Simulation summary

## Li8SnO6 (R-3, #148)
r²SCAN results
phonon entropy S_ph(50 K): 4 J/(mol K)
phonon entropy S_ph(100 K): 32 J/(mol K)
phonon entropy S_ph(200 K): 120 J/(mol K)
phonon entropy S_ph(298 K): 213 J/(mol K)
phonon entropy S_ph(600 K): 430 J/(mol K)
phonon entropy S_ph(1000 K): 610 J/(mol K)

## Y2InSbO7 (Imma, #74)
r²SCAN results
phonon entropy S_ph(50 K): 13 J/(mol K)
phonon entropy S_ph(100 K): 55 J/(mol K)
phonon entropy S_ph(200 K): 145 J/(mol K)
phonon entropy S_ph(298 K): 222 J/(mol K)
phonon entropy S_ph(600 K): 388 J/(mol K)
phonon entropy S_ph(1000 K): 521 J/(mol K)

## CsEr2Ag3Te5 (Cmcm, #63)
r²SCAN+rVV10 results
phonon entropy S_ph(50 K): 117 J/(mol K)
phonon entropy S_ph(100 K): 257 J/(mol K)
phonon entropy S_ph(200 K): 432 J/(mol K)
phonon entropy S_ph(298 K): 539 J/(mol K)
phonon entropy S_ph(600 K): 728 J/(mol K)
phonon entropy S_ph(1000 K): 868 J/(mol K)

## CoRu (Pmma, #51)
r²SCAN results
phonon entropy S_ph(50 K): 2.6 J/(mol K)
phonon entropy S_ph(100 K): 14.4 J/(mol K)
phonon entropy S_ph(200 K): 39.2 J/(mol K)
phonon entropy S_ph(298 K): 56.8 J/(mol K)
phonon entropy S_ph(600 K): 90.2 J/(mol K)
phonon entropy S_ph(1000 K): 115.4 J/(mol K)

## SmRuSi (P4/nmm, #129)
r²SCAN results
phonon entropy S_ph(50 K): 11.1 J/(mol K)
phonon entropy S_ph(100 K): 33.3 J/(mol K)
phonon entropy S_ph(200 K): 70.2 J/(mol K)
phonon entropy S_ph(298 K): 96.3 J/(mol K)
phonon entropy S_ph(600 K): 146.4 J/(mol K)
phonon entropy S_ph(1000 K): 183.9 J/(mol K)

## Ba(N3)Cl (P21/m, #11)
r²SCAN results
phonon entropy S_ph(50 K): 15.5 J/(mol K)
phonon entropy S_ph(100 K): 49.0 J/(mol K)
phonon entropy S_ph(200 K): 102.0 J/(mol K)
phonon entropy S_ph(298 K): 138.5 J/(mol K)
phonon entropy S_ph(600 K): 210.5 J/(mol K)
phonon entropy S_ph(1000 K): 268.0 J/(mol K)

## Rb3PO4 (Pnma)
r²SCAN results
phonon entropy S_ph(50 K): 37.6 J/(mol K)
phonon entropy S_ph(100 K): 96.8 J/(mol K)
phonon entropy S_ph(200 K): 180.0 J/(mol K)
phonon entropy S_ph(298 K): 237.6 J/(mol K)
phonon entropy S_ph(600 K): 356.8 J/(mol K)
phonon entropy S_ph(1000 K): 452.8 J/(mol K)

## CrPSe4 (C2/m, #12)
r²SCAN+rVV10 results
phonon entropy S_ph(50 K): 24.6 J/(mol K)
phonon entropy S_ph(100 K): 70.2 J/(mol K)
phonon entropy S_ph(200 K): 144.0 J/(mol K)
phonon entropy S_ph(298 K): 196.2 J/(mol K)
phonon entropy S_ph(600 K): 295.2 J/(mol K)
phonon entropy S_ph(1000 K): 370.8 J/(mol K)